crystal & space group & theory & remark & result \\
\hline
Cu$_{2}$P$_{2}$O$_{7}$ & C2/c & r2SCAN+rVV10 & - & total magnetic moment 0.00 μB/formula unit \\
SrCd(CN2)2 & R-3m & HSE06 & - & total spin moment 0.00 μB per formula unit \\
BaFe$_{2}$N$_{2}$O$_{8}$ & P1 & PBE+U & another spin order may be lower & total magnetic moment 8.00 μB per formula unit \\
full-Heusler MnCo$_{2}$Al & - & OFR2 & - & net moment per formula unit 4.01 μB \\
RbV$_{2}$O$_{5}$ (rubidium vanadium oxide) & Pmmn & WC & another spin order may be lower & total magnetic moment per formula unit 1.00 μB \\
Y$_{6}$Fe$_{2}$Zn intermetallic & Immm & r2SCAN & - & net magnetic moment 0.00 μB per formula unit \\
Si$_{3}$BP$_{5}$ & P2$_{1}$ & r2SCAN+rVV10 & - & magnetic moment per formula unit 0.00 μB \\
K$_{3}$BiTe$_{3}$ (potassium bismuth telluride) & P2$_{1}$3 & r2SCAN & - & magnetic moment 0.00 μB per formula unit \\
MgNiO(BO$_{3}$) & P2$_{1}$/c & r2SCAN+U & - & magnetic moment 0.00 μB/formula unit \\
Bi4MnGa7O18 & P2 & r2SCAN & another spin order may be lower & magnetic moment per formula unit 3.99 μB \\
Sc6FeAs2 & P-62m & r2SCAN & - & total magnetic moment per formula unit 0.57 μB \\
WAl31Bi16P16 & C2 & r2SCANh & the magnetic order is undecided & magnetic moment per formula unit 1.00 μB \\
Fe$_{7}$Ga intermetallic & I4/mmm & PBEsol & - & total spin moment 15.27 μB per formula unit \\
La2Rh2Sn & C2/c & r2SCAN & - & magnetic moment 0.00 μB per formula unit \\
L12 Pt3Sn & Pm-3m & PBEsol & - & total magnetic moment 0.00 μB per formula unit \\
Sc$_{2}$SbTe & P6$_{3}$/mmc & r2SCAN+rVV10 & - & net magnetic moment 0.00 μB/formula unit \\